DFT results

According to r2SCAN+U, Cl3LiMn in C2/m, monoclinic has a D_calc of 2.61 g/cc and an E_hull (compound itself excluded from the hull) of 32 meV atom⁻¹.
At the HSE level, Ba2P2PoS5 in P-1 shows a calculated band gap of 2.13 eV.
According to GGA-PBEsol, ordered Sc0.5In0.5N in P-4m2, tetragonal (-0.5% biaxial strain in the (001) plane) has a strain perpendicular to the (001) plane of 0.734 %.
According to diffusion Monte Carlo on cohesion (with LDA's fixed nodes, against r2SCAN+rVV10), Ba2Se4Si in P21/m, monoclinic has a change in cohesive energy on going from DFT to diffusion QMC of -0.13 eV atom⁻¹.
According to PET-MAD-S 1.6 (machine-learned potential), AlIn2P2Sb in I-4m2, tetragonal (+1.5% biaxial strain in the (001) plane) has a lowest q = 0 optical phonon frequency ν_opt (minus sign if imaginary) of 51.39 cm^-1.
According to r²SCAN, A15 V3Sn in Pm-3n has a D_calc of 7.502 g/cc, an average distance from each atom to its closest neighbor of 2.540 Å, an a-axis lattice constant of 4.935 Å and an average nearest-neighbor distance at the 14-coordinate V site of 2.868 Å. In the lab, it shows a = 4.94 Å (cubic).
According to GGA-PBE, AlCu in P4/mmm, tetragonal (remark: doubtful) has a Fermi velocity averaged over the Fermi surface of 9.076 10⁵ m/s.
According to GGA-PBEsol, AgLaSb2 in P4/nmm, tetragonal (at 2 GPa) has a G_VRH of 38.64 GPa, a VRH Young's modulus of 99.75 GPa, a stiffness matrix element C11 of 132.5 GPa, a stiffness matrix element C12 of 65.62 GPa, a stiffness matrix element C13 of 61.59 GPa and a stiffness matrix element C33 of 89.33 GPa.
At the LDA (VWN) level, BeS2Zn in P3m1, trigonal (+3% uniaxial strain along [0001], other dimensions held) shows a calculated band gap of 2.72 eV.
At the PET-OMat-S (machine-learned potential) level, HfSi2N4 in Pm (-1% uniaxial strain along [010]) shows an E_strain of 1.164 meV atom⁻¹ and a σ_uniaxial (tensile > 0) of -3.241 GPa.
According to at 0 K, r2SCAN, BeO4Pb3 in P63, hexagonal has a largest linear electro-optic coefficient at constant strain of 4.46 pm/V, a clamped Pockels figure of merit n³r maximised over direction of 52.8 pm/V and a maximum clamped EO figure of merit n³r/ε_r (ε_r in the field direction) of 2.79 pm/V.
According to r2SCAN+U+rVV10, NiHPO4·4H2O in P1, triclinic has a calculated direct band gap of 4.51 eV.